At the DFT-r2SCAN level, bismuth orthoniobate (#36) (+2.25% uniaxial deformation along [010], cell otherwise fixed) shows a strain energy per atom of 2.533 meV per atom and a uniaxial normal stress (compression negative) of 2.545 GPa.

At the PET-OMAD-S (machine-learned potential) level, Zr₂Mo₃WO₁₆ (#1) (under biaxial strain of +1% in the (001) plane) shows a strain energy per atom of 1.463 meV per atom and a ⟨σ_∥⟩ (tension positive) of 1.754 GPa.

According to DFT-r2SCAN, BaHfP₂O₈ (#164) (under biaxial strain of -0.75% in the (0001) plane) has a strain energy per atom of 1.251 meV per atom and a ⟨σ_∥⟩ (tension positive) of -1.790 GPa.

According to PET-OMat-S (machine-learned potential), Co₄Pd (#139) (under biaxial strain of -1.5% in the (100) plane) has a strain energy per atom of 5.463 meV per atom and a ⟨σ_∥⟩ (tension positive) of -4.971 GPa.